DFT results

| Formula | Symmetry | Functional | Remark | Total spin moment per formula unit [μB] |
|---|---|---|---|---|
| Ni9Al2As | P4/mmm | r2SCAN | - | 0.00 |
| Ir5Mn | P2/m | r2SCAN | - | 0.00 |
| RhCo2Ir6 | Immm | PBEsol | doubtful; another spin order may be lower | 1.15 |
| Cd5ZnO6 | C2/m | r²SCANh | - | 0.00 |
| SnIn4Fe6MnO18 | P312 | r²SCAN+U | - | 5.00 |
| W5Ta4La4O27 | P-3c1 | r2SCAN | - | 0.00 |
| Sr6N3H2I | P-3m1 | r2SCAN | - | 0.00 |
| GaCo2Y | Pmma | r2SCAN | the magnetic order is undecided | 0.00 |
| beryllium sulfate | Cc | r2SCAN | - | 0.00 |
| Au5Rh | Cm | r2SCAN | - | 0.00 |
| MgSiO3 post-perovskite | Cmcm | HSE06 | - | 0.00 |
| SrFeMoO4 | Pmc21 | r²SCAN+U | - | 2.00 |
| lanthanum cobalt manganite | R-3 | r²SCAN+U | - | 6.0 |
| lithium aluminum disulfide | P3221 | r2SCAN | - | 0.00 |
| BiRhSr | P21/c | r2SCAN | - | 0.00 |
| AlRuCo7Ta3 | P3m1 | r2SCAN | another spin order may be lower | 11.98 |
| NiHoC2 | Amm2 | r2SCAN | 4f moments left out | 0.00 |
| CrWHfC3 | P3m1 | PBEsol | another spin order may be lower | 1.86 |
| PdCo | R-3m | PBEsol | - | 2.18 |
| Fe31RhPd32 | I4/mmm | r2SCAN | - | 110.43 |
| SnZnLu | P63/mmc | r2SCAN | - | 0.00 |
| Hg2RbFr3F9 | P-3m1 | r2SCAN | - | 1.00 |
| IrCo5 | P4/mmm | PBEsol | another spin order may be lower | 7.67 |
| Pd6FeHf | P4/mmm | HSE03 | not the ground state | 4.51 |
| LaCaAs | I4/mmm | r²SCAN+rVV10 | - | 0.00 |
| Os2KO6 | Amm2 | PBE | - | 0.00 |
| potassium ferrate(V) | Fmm2 | r2SCAN | - | 0.00 |
| Mn2Pt10AsP | I4/mmm | r2SCAN | another spin order may be lower | 9.47 |
| VZr2SrN5 | Pnma | r2SCAN | - | 0.00 |
| Co2Ir6Ni | Fmmm | r2SCAN | another spin order may be lower | 4.31 |
| InNi4Sb12 | Im-3 | r²SCAN+rVV10 | - | 0.00 |
| T′-phase neodymium cuprate | - | MS2 | in its own antiferromagnetic order; 4f moments left out | 0.00 |